Calculated properties

- Cu3As [Pm-3m]: r2SCAN small-sphere absorption in water over the 400–700 nm range 19 μm²/μm³, small-sphere absorption in water over the 700–1350 nm range 5.5 μm²/μm³